Computed values

When Ta$_{8}$As$_{3}$Se [P4mm] is calculated with r²SCAN+rVV10, the magnetic moment is 0.00 μB/formula unit. When Nb4C2PS2 [R3m] is calculated with r²SCAN+rVV10, the magnetic moment is 0.00 μB/formula unit. We ran r2SCAN meta-GGA on Ba$_{3}$Ti$_{2}$O$_{7}$ [I4/mmm] and found that its magnetic moment is 0.00 μB/formula unit. When HgCrO$_{4}$ [Cmcm] is calculated with r2SCAN meta-GGA, the magnetic moment is 0.00 μB/formula unit. We ran r²SCAN+U on Mg3VO4 [P2/c] and found that its magnetic moment is 0.00 μB/formula unit. When AlGe$_{2}$N$_{3}$ [Pmn2$_{1}$] is calculated with r2SCAN meta-GGA, the magnetic moment is 0.00 μB/formula unit. When half-Heusler TmPtSb is calculated with PBEsol+U+SOC (remark: other calculations of this phase find no net moment), the magnetic moment is 1.78 μB/formula unit. When AcFeO$_{6}$Br [P312] is calculated with MGGAC (remark: another spin order may be lower), the magnetic moment is 3.23 μB/formula unit. We ran r2SCAN meta-GGA on TaNbSnC [P63/mmc] and found that its magnetic moment is 0.00 μB/formula unit. When CoPtAl$_{2}$ [P4/mmm] is calculated with AM05, the magnetic moment is 0.74 μB/formula unit. When Ru$_{3}$Rh$_{4}$Co [Amm2] is calculated with MS-PBEl (remark: another spin order may be lower), the magnetic moment is 2.01 μB/formula unit. When Au$_{6}$AlSe$_{2}$ [P2$_{1}$/m] is calculated with DFT (PBEsol), the magnetic moment is 0.00 μB/formula unit.